At the mBEEF level, Y4GaAlN6 (C2/m, #12) (cell parameters taken from Y4GaScN6) shows an orientationally averaged effective hole mass (harmonic average) of 0.489 mₑ.
At the HSE06 level, the (001) face of La3BiO7 (Cmcm, #63) (terminated by a half-occupied layer of LaBi, with 2 O beneath, from the bulk band edges) shows a CBM depth below vacuum of 3.2 eV.
At the r2SCAN level, Yb2FeC4 (Ibam, #72) shows a d ln M/d ln V of 0.63 and a modulus of hydrostatic compression of 103 GPa.
At the r2SCAN level, Th2PuN5 (C2/c, #15) shows a m*h,b of 0.82 mₑ, a hole effective mass at 3° from the a axis of 1.6 mₑ and a m* of holes at 3° from the normal to (001) of 4.6 mₑ.
According to r2SCAN, Pb2ZrTiO6 (R3m, #160) has a Pugh ratio (K/G) of 3.93, a speed of longitudinal sound waves of 4.67 km s⁻¹, a shear wave velocity of 2.04 km s⁻¹, an average sound velocity of 2.30 km s⁻¹, a Debye temperature θD of 287 K and a minimum lattice thermal conductivity of 0.86 W/m-K.
At the r2SCAN+rVV10 level, the Fm-3m TaC(100)/Fm-3m K2O(111) interface shows a shortest film–substrate distance of 3.21 Å and an interface dipole (ID) of 1.61 eV.
At the r2SCAN+rVV10 level, Sc2ZrTe4 (C2/m, #12) shows a magnitude of the Zr quadrupole coupling constant of 36.1 MHz and a Zr NQR frequency ν_NQR (highest line) of 10.1 MHz.
According to HSEsol, COS (R3m, #160) has a calculated electronic band gap of 6.1 eV.
According to PBEsol, Ru2RhPt (P2/m, #10) has an intrinsic resistivity at 300 K of 9 μΩ cm.
According to r2SCAN, the (101) face of Sr3Al2Sn2 (Immm, #71) (terminated by a half-occupied layer of Sr, with Sn beneath) has an outward displacement of the outermost Sr atoms relative to the slab centre of -0.01 Å.
According to r2SCAN+SOC, electrons in the conduction band of C11H16N2O6Zn (P1, #1) (remark: The electrons are so heavy that they may hop rather than move in bands, which the calculation assumes) has a highest power factor normalised by the relaxation time at 300 K of 5.9 ×10¹⁰ W/(m K² s), a highest power factor normalised by the relaxation time at 600 K of 4.8 ×10¹⁰ W/(m K² s) and a highest power factor normalised by the relaxation time at 900 K of 3.8 ×10¹⁰ W/(m K² s).
At the r2SCAN level, Cs4SrPb3F12 (Im-3m, #229) shows an average volume of cesium atoms by Bader partitioning of 37.8 Å3, an average volume of strontium atoms by Bader partitioning of 16.6 Å3, an average volume of lead atoms by Bader partitioning of 20.9 Å3 and an average volume of fluorine atoms by Bader partitioning of 18.0 Å3.
At the r2SCAN+rVV10 level, TeSe3O (P1) shows an energy above the convex hull of 134 meV/atom, an E_coh of 2.90 eV per atom, a density ρ of 4.64 g/cm³ and a SOC-corrected formation energy of -0.200 eV per atom.
According to r2SCAN, the (10-11) face of Bi3ScS6 (R-3, #148) has a γ_surf of 0.3 J/m2.
At the r2SCAN+rVV10 with HSE06 band edges level, Ge on P's site in In3AsP2 (Cc) (site 4a at 0.38 0.25 0.63, in the growth that favours it most) shows a formation energy for EF in the middle of the band gap of 0.66 eV.
At the r2SCAN level, YZrRu4 (F-43m, #216) shows a small-sphere absorption in water over the 400–700 nm range of 9.1 μm²/μm³ and a small-sphere absorption in water over the 700–1350 nm range of 2.3 μm²/μm³.
According to r2SCAN+SOC, PtSnO4 (C2/m, #12) has a valence-band spin splitting of 0.00 meV, a valence-band linear Rashba/Dresselhaus spin-splitting coefficient of 0.00 eV Å, a conduction band spin-splitting energy of 0.00 meV and a SOC-induced spin-splitting parameter α (conduction band) of 0.00 eV Å.
At the r2SCAN+rVV10 shifted to the HSE06 gap level, SnN2S2 (C2/m, #12) shows a calculated absorption edge offset above Eg of 0.53 eV, a direct absorption edge (α = 10 μm⁻¹) of 4.08 eV, a linear absorption coefficient (direct transitions, 589 nm) of 0.00 per μm and a limiting efficiency of a 0.5-micrometre-thick solar cell based on the direct absorption spectrum of 4.2 %.
According to r2SCAN with HSE06 band edges, V_Cd in tetragonal CdP2 (remark: further charges may be stable) has an unpaired-spin count for q = +1 of 1, an unpaired-spin count for q = -1 of 1 and an unpaired-spin count for q = -2 of 0.00.
According to r2SCAN+rVV10, the MgO(110)–Sb(0001) interface has an interlayer distance at the interface of 2.59 Å.
According to r2SCAN+rVV10, C4H6LiN3O6 (P-1, #2) has a zz component of the Li electric-field-gradient tensor in its principal axis system of 0.108 ×10²¹ V/m², an EFG asymmetry parameter η at the Li site of 0.87, a magnitude of the Li quadrupole coupling constant of 0.104 MHz and a Li NQR frequency ν_NQR (highest line) of 0.058 MHz.
At the PBEsol+U level, MgZn5S2Te4 (Cm, #8) (remark: doubtful: it includes the strain energy of another functional's geometry) shows a formation energy referenced to the Imm2 phases of Zn3STe2 and Mg3STe2 of -8.267 meV/atom.
At the LDA level, Cd4SSeTe2 (R3m, #160) ((0001) plane strained biaxially by +0.5%) shows a mean atomic volume of 30 Å3/atom.
According to optB88-vdW, Ga3Al5N7As (Cm, #8) has a N(E) within ~0.4 eV of EF of 0.031 states/eV per atom.
According to HSE06, Sc5PSe4 (I4/m, #87) (at a pressure of 2 GPa) has a calculated electronic band gap of 0.0 eV.
According to r2SCAN, Ba2RhZn3Ge4 (P-4m2, #115) has an electronic density of states at the Fermi level N(EF) of 0.59 per eV per atom.
At the r2SCAN level, SrLu2O4 (Pnma, #62) shows a single-crystal elastic constant C44 of 79.9 GPa, a single-crystal elastic constant C55 of 70.6 GPa and a single-crystal elastic constant C66 of 68.5 GPa.
At the HSE06 level, CsAgI2 (C2/c) shows a calculated electronic band gap of 3.6 eV.
At the HSE06 level, MgIr2In (Fm-3m) (remark: doubtful: it includes the strain energy of another functional's geometry) shows a formation energy per atom of -0.4 eV per atom.
At the MACE-MPA-0 (machine-learned potential) level, Ba2PtCuSb2 (P-6m2, #187) ((0001) plane strained biaxially by +3%) shows a total energy per atom referenced to zero strain of 20.35 meV/atom and an average in-plane normal stress (+ tensile, − compressive) of 3.407 GPa.
According to HSE06, Sr2SnPbSi (Pm, #6) has a lowest ω_opt(Γ) (< 0 if imaginary) of 50.93 cm^-1.
According to r2SCAN shifted to the HSE06 gap, Li4PaSe4 (C2/m, #12) has a refractive index at 589 nm for light polarized at 27° to a of 2.00, a refractive index n for 589 nm light polarised at 62° to the c axis of 2.10 and a refractive index nb at 589 nm of 2.12.